According to PET-OMAD-S (machine-learned potential), Ge2Si [#63] has a cell volume V of 520.9 Å³ and a number of formula units Z of 8.

At the r²SCAN level, SrLaAlTiO6 [#146] shows a cell volume V (hexagonal axes) of 341.1 Å³, a number of atoms in the cell of 30 and a volume per atom of 11.37 Å³.

According to r²SCAN+rVV10, CdSiAs2 [P-4m2] has a volume of the unit cell of 94.96 Å³, a number of formula units Z of 1 and a volume per atom of 23.74 Å³.

At the rev-vdW-DF2 level, PdNiInSn [F-43m] shows a volume of the unit cell (Z = 4) of 272.0 Å³.

At the vdW-DF-cx level, Li4Sr2AsPH2 [#38] shows a unit cell volume (Z = 2) of 336.4 Å³.

According to r²SCAN, uranium chromium phosphide (UCr6P4) [#187] has a unit cell volume (11 atoms) of 153.1 Å³.

According to PET-OMAD-S+D3(BJ) (machine-learned potential), cubic antiperovskite Sr3NSb has a unit cell volume of 128.9 Å³ and a number of formula units Z of 1.

At the optB88-vdW level, EuCdGeS4 [#40] shows a volume of the unit cell (Z = 4) of 668.6 Å³.

According to PBEsol, the Zn-Ni-In compound Zn2Ni3In [#166] has a volume of the unit cell (hexagonal axes) of 250.3 Å³, a number of formula units Z of 3 and a volume per atom of 13.91 Å³.

According to MACE-MPA-0 (machine-learned potential), Cr5Co [Cmmm] has a cell volume of 138.7 Å³ and a number of formula units Z of 2.

At the EAM (force field) level, Zr4Ta4AgAu3 [I4mm] (remark: doubtful: it relaxed to a cell whose proportions differ from the given one's by over 8%) shows a volume of the conventional unit cell (Z = 2) of 474.3 Å³.

According to HSE06, strontium zinc phosphide (SrZnP) [#12] has a conventional cell volume (12 atoms) of 286.3 Å³.